Simulation summary

## Li3PTeSe3 (Cm)
DFT (PBEsol) results
remark: without LO-TO splitting
highest zone-center phonon: 423 cm-1

## BeCd3S2Se2 (R3m), on the lattice of BeZn3S2Se2
DFT (r2SCAN) results
lowest optical phonon at the zone centre (negative if imaginary): -42.79 cm⁻¹
mean electronic relative permittivity: 5.923
long-wavelength refractive index (mean over directions): 2.434

## pyrite-type OsTe2
vdW-DF2 results
formation energy: 0.07 eV/atom

## tetragonal AlGa4Ni6Si (#139)
DFT (PBEsol) results
remark: without LO-TO splitting
highest zone-center phonon: 357 cm-1

## monoclinic Ni8Ir2Fe (#12), (110)-oriented surface, 10.3 Å thin film
DFT (PBEsol) results
remark: doubtful
magnetic moment: 0.74 μB/atom

## trigonal Ir2MgSr3O9 (#164)
DFT (r2SCAN) results
states at the Fermi level: 0.16 per eV per atom

## MgNb4O10 (P1)
DFT (r2SCAN) results
mean on site force constant (Mg): 190 N/m
mean on site force constant (Nb): 450 N/m
mean on site force constant (O): 214 N/m

## orthorhombic Fe3Sr2O5 (#65), at the lattice parameters of Sr2Cu3O5
DFT (r2SCAN) results
density of states within about 0.2 eV of the Fermi level: 0.250 states/eV per atom
spin polarisation near the Fermi level: -39.25 %
largest spin moment on one atom: 3.328 μB

## orthorhombic AlBiO3 (#54), evaluated at temperature T = 300 K
DFT (r2SCAN) results
median free path (heat carriers): 19 nm
median speed (heat carriers): 2.3 km/s
median lifetime (heat carriers): 9.7 ps

## tetragonal ZnCN2(110)/orthorhombic Gd3NbO7(111)
r2SCAN+rVV10 results
work of separation: 1.34 J/m²
shortest distance across: 1.88 Å
interface dipole: 2.37 eV

## a-Si0.9Er0.1O1.67N0.19 in contact with GaN
r2SCAN with hybrid band edges results
remark: a learned potential made the glass; this method failed a lab check: barrier for electrons; 4f levels left out
electron barrier: 3.648 eV

## monoclinic AuBiO2 (#11)
r2SCAN+rVV10 results
vibrational free energy (50 K): 45 meV/atom
vibrational free energy (100 K): 41 meV/atom
vibrational free energy (200 K): 23 meV/atom
vibrational free energy (298 K): -5 meV/atom
vibrational free energy (600 K): -129 meV/atom
vibrational free energy (1000 K): -350 meV/atom

## monoclinic CuPd6La2 (#12)
DFT (r2SCAN) results
states at the Fermi level per eV per atom of its element (La 5d): 0.30
states at the Fermi level per eV per atom of its element (La 4f): 0.034
states at the Fermi level per eV per atom of its element (Pd 4d): 0.13
states at the Fermi level per eV per atom of its element (Cu 3d): 0.15

## tetragonal Mo3Y2O12 (#113)
DFT (r2SCAN) results
electronic permittivity: 3.22
ionic permittivity: 4.99
refractive index: 1.80
birefringence: 0.047
reflectance below the gap: 0.081
electronic polarisability: 29.1 Å³ per formula unit
experiment: refractive index = 2.031 (tetragonal, at 570 nm, along c)

## tetragonal Ni7VAs2 (#139)
DFT (r2SCAN) results
quadrupole coupling size (As): 0.928 MHz
highest NQR line (As): 0.464 MHz

## orthorhombic SnIn5La6 (#65)
DFT (r2SCAN) results
resistivity times mean free path along worst axis: 38.1 ×10⁻¹⁶ Ω m²

## orthorhombic RhZr2Si (#38)
DFT (r2SCAN) results
electrons per atom (filled shells, Zr 4d): 3.0
band centre from the Fermi level (filled shells, Zr 4d): -2.37 eV
electrons per atom (filled shells, Rh 4d): 8.3
band centre from the Fermi level (filled shells, Rh 4d): -3.23 eV
electrons per atom (filled shells, Si 3p): 3.1
band centre from the Fermi level (filled shells, Si 3p): -3.19 eV

## cubic NiP2
DFT (r2SCAN) results
shear modulus: 120 GPa
Young's modulus: 287 GPa

## marcasite-type RuAs2 (Pnnm)
DFT (r2SCAN) results
remark: without LO-TO splitting
highest zone-center phonon: 303 cm-1

## monoclinic EuLi2GeSe2S2 (#5)
DFT (r2SCAN) results
field gradient Vzz (Li): 0.183 ×10²¹ V/m²
field gradient's asymmetry (Li): 0.05
quadrupole coupling size (Li): 0.177 MHz
highest NQR line (Li): 0.089 MHz
field gradient Vzz (Eu): -2.93 ×10²¹ V/m²
field gradient's asymmetry (Eu): 0.57

## triclinic GaB4As3PSb (#1)
optPBE-vdW results
remark: doubtful: it includes the strain energy of another functional's geometry
energy of mixing from GaB4P4Sb and GaB4As4Sb in the I-4 structure: 2.009 meV/atom

## NaNiSbO4 (Imma)
DFT (r2SCAN) results
largest atomic moment: 1.65 μB
magnetisation: 0.00 T
lead of parallel spins over the best other order: -7 meV per magnetic atom

## rhombohedral Sr6CaSnB6O18 (#148)
DFT (r2SCAN) results
bulk over shear modulus: 1.83
longitudinal sound speed: 5.68 km/s
transverse sound speed: 3.19 km/s
mean sound speed: 3.55 km/s
Debye temperature: 454 K
minimum lattice thermal conductivity: 1.2 W/(m K)

## tetragonal Pt6IrRh (#123)
DFT (r2SCAN) results
nearest neighbours (Ir–Pt): 2.76 Å
nearest neighbours (Pt–Pt): 2.76 Å
nearest neighbours (Rh–Pt): 2.76 Å

## (Ga0.875Y0.125)2O3 (#12), random solid solution
DFT (r2SCAN) results
formation energy: -2.25 eV/atom

## orthorhombic PbRbCs2Br5 (#71)
r2SCAN shifted to the HSE06 gap+SOC results
refractive index at long wavelengths: 1.82
electronic permittivity: 3.33
refractive index at 589 nm: 1.93
birefringence at long wavelengths: 0.115
birefringence at 589 nm: 0.232
Abbe number: 5.8

## hexagonal BaNa3Ge3 (#176)
DFT (r2SCAN) results
bulk modulus: 24 GPa

## Rb2BaHgF8 (P2/m)
DFT (r2SCAN) results
magnetisation: 0.10 T

## trigonal Cd2CaP2 (#164), sulfur-on-phosphorus substitution, 25% S doping
DFT (r2SCAN) results
lattice constant a: 4.379 Å
lattice constant c: 6.877 Å
mean distance from the doped site to its 7 nearest neighbours: 2.863 Å
change in volume per atom: 1.601 %

## monoclinic TiGa4O8 (#12), interstitial oxygen, in the growth regime where the defect forms most readily
r2SCAN with HSE06 band edges results
formation energy with Fermi level in mid gap: 3.05 eV

## tetragonal BiPd4Sr2As3 (#115)
DFT (r2SCAN) results
interband ε2 (0.5 eV): 98
interband ε2 (0.75 eV): 38
interband ε2 (1 eV): 29
interband ε2 (1.25 eV): 25
interband ε2 (1.5 eV): 16
interband ε2 (2 eV): 7.2

## monoclinic GaFrS2 (#15)
r2SCAN+rVV10 shifted to the HSE06 gap results
onset of direct absorption at 1 per μm: 4.36 eV
computed onset above band gap: 0.21 eV
onset of direct absorption at 10 per μm: 4.90 eV
direct absorption at 589 nm: 0.00 per μm
efficiency of an ideal solar cell 0.5 μm thick by direct absorption: 0.0 %